compound & space group & method & result \\
\hline
NbMn2 & I4/mmm & r²SCAN+rVV10 & volume of the unit cell 91.98 Å³; number of formula units Z 2 \\
Cu2AuAg & Pmm2 & PBEsol & volume of the unit cell (Z = 1) 57.44 Å³ \\